First-principles data

With AMSET without the carriers' screening of phonons (r2SCAN's bands fitted to HSE06's, with spin-orbit coupling), we obtain for Na2MgSi (P4/nmm) a share of polar phonons in the pure crystal's scattering of holes at 600 K of 95 %, a ratio of the best axis's peak power factor with holes at 600 K by AMSET to the worst axis's at that doping of 1.2, a peak power factor with holes at 600 K by AMSET along the best axis of 31.7 μW/(cm K²), a conductivity with 10¹⁹ holes per cm³ at 600 K by AMSET of 44 S/cm and a mobility with 10¹⁹ holes per cm³ at 600 K by AMSET of 27 cm²/(V s).

With AMSET without the carriers' screening of phonons (r2SCAN's bands fitted to HSE06's, with spin-orbit coupling), we obtain for beta-NaFeO2-type MgSiN2 a share of polar phonons in the pure crystal's scattering of holes at 600 K of 79 %, a ratio of the best axis's peak power factor with holes at 600 K by AMSET to the worst axis's at that doping of 3.7, a peak power factor with holes at 600 K by AMSET along the best axis of 11.4 μW/(cm K²), a conductivity with 10¹⁹ holes per cm³ at 600 K by AMSET of 6 S/cm and a mobility with 10¹⁹ holes per cm³ at 600 K by AMSET of 4 cm²/(V s).

With AMSET without the carriers' screening of phonons (r2SCAN's bands fitted to HSE06's, with spin-orbit coupling), we obtain for Zr3N4 (Pnma, no. 62) a share of polar phonons in the pure crystal's scattering of holes at 600 K of 98 %, a ratio of the best axis's peak power factor with holes at 600 K by AMSET to the worst axis's at that doping of 1.8, a peak power factor with holes at 600 K by AMSET along the best axis of 4.8 μW/(cm K²), a conductivity with 10¹⁹ holes per cm³ at 600 K by AMSET of 17 S/cm and a mobility with 10¹⁹ holes per cm³ at 600 K by AMSET of 11 cm²/(V s).

Calculations on AgCd2InS4 (Cm, no. 8) with AMSET without the carriers' screening of phonons (r2SCAN's bands fitted to HSE06's, with spin-orbit coupling) yield a share of polar phonons in the pure crystal's scattering of holes at 600 K of 89 %, a ratio of the best axis's peak power factor with holes at 600 K by AMSET to the worst axis's at that doping of 20.5, a peak power factor with holes at 600 K by AMSET along the best axis of 15.3 μW/(cm K²), a conductivity with 10¹⁹ holes per cm³ at 600 K by AMSET of 7 S/cm and a mobility with 10¹⁹ holes per cm³ at 600 K by AMSET of 4 cm²/(V s).

Calculations on SrNb2O4 (Pbcm, no. 57) with AMSET without the carriers' screening of phonons (r2SCAN's bands fitted to HSE06's, with spin-orbit coupling) yield a share of polar phonons in the pure crystal's scattering of holes at 600 K of 98 %, a ratio of the best axis's peak power factor with holes at 600 K by AMSET to the worst axis's at that doping of 2.1, a peak power factor with holes at 600 K by AMSET along the best axis of 5.2 μW/(cm K²), a conductivity with 10¹⁹ holes per cm³ at 600 K by AMSET of 27 S/cm and a mobility with 10¹⁹ holes per cm³ at 600 K by AMSET of 17 cm²/(V s).

With AMSET without the carriers' screening of phonons (r2SCAN's bands fitted to HSE06's, with spin-orbit coupling), we obtain for Al2TeSe4 (I4/m) a share of polar phonons in the pure crystal's scattering of holes at 600 K of 97 %, a ratio of the best axis's peak power factor with holes at 600 K by AMSET to the worst axis's at that doping of 1.4, a peak power factor with holes at 600 K by AMSET along the best axis of 5.2 μW/(cm K²), a conductivity with 10¹⁹ holes per cm³ at 600 K by AMSET of 6 S/cm and a mobility with 10¹⁹ holes per cm³ at 600 K by AMSET of 4 cm²/(V s).